First-principles data

triclinic Au₂BaGeSe₃S (P1) | r²SCAN+rVV10 | bulk-to-shear modulus ratio 3.20 | longitudinal acoustic velocity 2.69 km/s | sound velocity v_T (shear mode) 1.26 km/s | v_m 1.42 km/s | Debye temperature T_D 141 K | minimum lattice thermal conductivity κ_min 0.32 W/(m·K)
tetragonal PtNi₂Ta (I4̄m2) | r²SCAN (remark: metallic, and in good metals electrons carry most of the heat) | bulk-to-shear modulus ratio 2.52 | longitudinal acoustic velocity 5.07 km/s | sound velocity v_T (shear mode) 2.58 km/s | v_m 2.89 km/s | Debye temperature T_D 364 K | minimum lattice thermal conductivity κ_min 1.0 W/(m·K)
tetragonal BiSn₂Ga (P4/mmm) | r²SCAN+rVV10 (remark: metallic, and in good metals electrons carry most of the heat) | bulk-to-shear modulus ratio 6.15 | longitudinal acoustic velocity 2.79 km/s | sound velocity v_T (shear mode) 1.02 km/s | v_m 1.16 km/s | Debye temperature T_D 116 K | minimum lattice thermal conductivity κ_min 0.30 W/(m·K)
monoclinic NiAgF₄ (P2₁/c) | r²SCAN+U | bulk-to-shear modulus ratio 3.23 | longitudinal acoustic velocity 5.05 km/s | sound velocity v_T (shear mode) 2.37 km/s | v_m 2.66 km/s | Debye temperature T_D 341 K | minimum lattice thermal conductivity κ_min 1.0 W/(m·K)
orthorhombic Sn₄CuLa₂ (Amm2) | r²SCAN (remark: metallic, and in good metals electrons carry most of the heat) | bulk-to-shear modulus ratio 1.68 | longitudinal acoustic velocity 3.97 km/s | sound velocity v_T (shear mode) 2.29 km/s | v_m 2.54 km/s | Debye temperature T_D 252 K | minimum lattice thermal conductivity κ_min 0.53 W/(m·K)
orthorhombic SnZrSeS₃ (Pmn2₁) | r²SCAN+rVV10 | bulk-to-shear modulus ratio 1.78 | longitudinal acoustic velocity 3.65 km/s | sound velocity v_T (shear mode) 2.07 km/s | v_m 2.30 km/s | Debye temperature T_D 237 K | minimum lattice thermal conductivity κ_min 0.52 W/(m·K)
monoclinic BiLa₃AsO (P2₁/m) | r²SCAN+rVV10 (remark: metallic, and in good metals electrons carry most of the heat) | bulk-to-shear modulus ratio 1.66 | longitudinal acoustic velocity 3.86 km/s | sound velocity v_T (shear mode) 2.23 km/s | v_m 2.47 km/s | Debye temperature T_D 236 K | minimum lattice thermal conductivity κ_min 0.47 W/(m·K)
trigonal Cu₂CaS₂ (P3̄m1) | r²SCAN | bulk-to-shear modulus ratio 2.21 | longitudinal acoustic velocity 5.46 km/s | sound velocity v_T (shear mode) 2.90 km/s | v_m 3.24 km/s | Debye temperature T_D 374 K | minimum lattice thermal conductivity κ_min 0.94 W/(m·K)
PrRuSn (Pnma) | r²SCAN (remark: metallic, and in good metals electrons carry most of the heat) | bulk-to-shear modulus ratio 2.51 | longitudinal acoustic velocity 4.20 km/s | sound velocity v_T (shear mode) 2.14 km/s | v_m 2.40 km/s | Debye temperature T_D 252 K | minimum lattice thermal conductivity κ_min 0.58 W/(m·K)
cubic InPtPdHf (F4̄3m) | r²SCAN (remark: metallic, and in good metals electrons carry most of the heat) | bulk-to-shear modulus ratio 4.76 | longitudinal acoustic velocity 3.99 km/s | sound velocity v_T (shear mode) 1.61 km/s | v_m 1.83 km/s | Debye temperature T_D 209 K | minimum lattice thermal conductivity κ_min 0.59 W/(m·K)
cubic ZnAuAgSc (F4̄3m) | r²SCAN (remark: metallic, and in good metals electrons carry most of the heat) | bulk-to-shear modulus ratio 4.68 | longitudinal acoustic velocity 3.79 km/s | sound velocity v_T (shear mode) 1.54 km/s | v_m 1.75 km/s | Debye temperature T_D 201 K | minimum lattice thermal conductivity κ_min 0.57 W/(m·K)
orthorhombic CaBa₃ (Immm) | r²SCAN (remark: metallic, and in good metals electrons carry most of the heat) | bulk-to-shear modulus ratio 1.53 | longitudinal acoustic velocity 2.45 km/s | sound velocity v_T (shear mode) 1.45 km/s | v_m 1.61 km/s | Debye temperature T_D 122 K | minimum lattice thermal conductivity κ_min 0.19 W/(m·K)
triclinic C₂₈H₁₈N₄O₈Zn₂ (P1̄) | r²SCAN+rVV10 | bulk-to-shear modulus ratio 3.27 | longitudinal acoustic velocity 3.98 km/s | sound velocity v_T (shear mode) 1.85 km/s | v_m 2.09 km/s | Debye temperature T_D 288 K | minimum lattice thermal conductivity κ_min 0.92 W/(m·K)
trigonal Ir₂CoSc₃ (P3̄m1) | r²SCAN (remark: metallic, and in good metals electrons carry most of the heat) | bulk-to-shear modulus ratio 2.04 | longitudinal acoustic velocity 5.04 km/s | sound velocity v_T (shear mode) 2.75 km/s | v_m 3.06 km/s | Debye temperature T_D 360 K | minimum lattice thermal conductivity κ_min 0.91 W/(m·K)
Li3SbO4 (P2/c) | r²SCAN | bulk-to-shear modulus ratio 1.52 | longitudinal acoustic velocity 6.34 km/s | sound velocity v_T (shear mode) 3.75 km/s | v_m 4.16 km/s | Debye temperature T_D 586 K | minimum lattice thermal conductivity κ_min 1.7 W/(m·K)
monoclinic ZnCa₂AsN (P2₁/m) | r²SCAN | bulk-to-shear modulus ratio 1.57 | longitudinal acoustic velocity 5.51 km/s | sound velocity v_T (shear mode) 3.23 km/s | v_m 3.58 km/s | Debye temperature T_D 396 K | minimum lattice thermal conductivity κ_min 0.92 W/(m·K)
orthorhombic ZnSrSi₂ (Cmcm) | r²SCAN (remark: metallic, and in good metals electrons carry most of the heat) | bulk-to-shear modulus ratio 1.61 | longitudinal acoustic velocity 5.30 km/s | sound velocity v_T (shear mode) 3.09 km/s | v_m 3.43 km/s | Debye temperature T_D 372 K | minimum lattice thermal conductivity κ_min 0.85 W/(m·K)
Ca3Zn4P2 (P-62m) | r²SCAN (remark: metallic, and in good metals electrons carry most of the heat) | bulk-to-shear modulus ratio 1.78 | longitudinal acoustic velocity 4.96 km/s | sound velocity v_T (shear mode) 2.81 km/s | v_m 3.12 km/s | Debye temperature T_D 347 K | minimum lattice thermal conductivity κ_min 0.82 W/(m·K)
SrMgRhCu (R3m) | r²SCAN (remark: metallic, and in good metals electrons carry most of the heat) | bulk-to-shear modulus ratio 2.06 | longitudinal acoustic velocity 4.04 km/s | sound velocity v_T (shear mode) 2.19 km/s | v_m 2.44 km/s | Debye temperature T_D 257 K | minimum lattice thermal conductivity κ_min 0.59 W/(m·K)
ZrRh4Al5 (P4/mmm) | r²SCAN (remark: metallic, and in good metals electrons carry most of the heat) | bulk-to-shear modulus ratio 1.79 | longitudinal acoustic velocity 6.51 km/s | sound velocity v_T (shear mode) 3.68 km/s | v_m 4.09 km/s | Debye temperature T_D 502 K | minimum lattice thermal conductivity κ_min 1.3 W/(m·K)
cubic AlAuPdSc (F4̄3m) | r²SCAN (remark: metallic, and in good metals electrons carry most of the heat) | bulk-to-shear modulus ratio 5.59 | longitudinal acoustic velocity 4.23 km/s | sound velocity v_T (shear mode) 1.61 km/s | v_m 1.82 km/s | Debye temperature T_D 212 K | minimum lattice thermal conductivity κ_min 0.63 W/(m·K)
Ba4In2F (I4/mmm) | r²SCAN (remark: metallic, and in good metals electrons carry most of the heat) | bulk-to-shear modulus ratio 2.26 | longitudinal acoustic velocity 2.79 km/s | sound velocity v_T (shear mode) 1.47 km/s | v_m 1.65 km/s | Debye temperature T_D 144 K | minimum lattice thermal conductivity κ_min 0.27 W/(m·K)
cubic Sn₂La₆C (Fm3̄m) | r²SCAN (remark: metallic, and in good metals electrons carry most of the heat) | bulk-to-shear modulus ratio 1.99 | longitudinal acoustic velocity 3.27 km/s | sound velocity v_T (shear mode) 1.79 km/s | v_m 2.00 km/s | Debye temperature T_D 192 K | minimum lattice thermal conductivity κ_min 0.39 W/(m·K)
hexagonal NiBa₃Sb₂O₉ (P6₃/mmc) | r²SCAN+U | bulk-to-shear modulus ratio 2.15 | longitudinal acoustic velocity 5.32 km/s | sound velocity v_T (shear mode) 2.85 km/s | v_m 3.18 km/s | Debye temperature T_D 391 K | minimum lattice thermal conductivity κ_min 1.0 W/(m·K)